Computed values

C18H12Br5Fe2N6S6 [R3] by r2SCAN+rVV10 → C–H nearest-neighbor distance 1.08 Å, C–N nearest-neighbor distance 1.31 Å, smallest carbon–carbon separation d_min 1.36 Å, C–S nearest-neighbor distance 1.70 Å, Fe–N nearest-neighbor distance 1.94 Å, Fe–Br nearest-neighbor distance 2.34 Å
Cr2CP2 [R-3m] by r2SCAN+D3(BJ) → volume per atom 10.8 A^3/atom
N2SeS2O2 [C2/c], at 2 GPa by PET-OMat-S+D3(BJ) (machine-learned potential) → lowest optical-branch frequency at the BZ center (negative for an imaginary mode) 73.84 cm⁻¹
HfFeIr2Co2AlGa [P-4m2], 1 + 1 superlattice by HSEsol → near-Fermi-level density of states (DOS, window half-width ≈ 0.4 eV) 0.139 states/eV per atom, spin polarisation near the Fermi level 94.69 %, largest atomic spin magnetic moment 3.400 μB